Computed values

## In₃Au₂Sc₃ (P6̄2m, #189)
DFT-r2SCAN results
remark: metallic, and in good metals electrons carry most of the heat
bulk over shear modulus: 2.07
longitudinal sound speed: 4.15 km/s
transverse sound speed: 2.25 km/s
mean sound speed: 2.51 km/s
Debye temperature: 271 K
minimum lattice thermal conductivity: 0.63 W/(m K)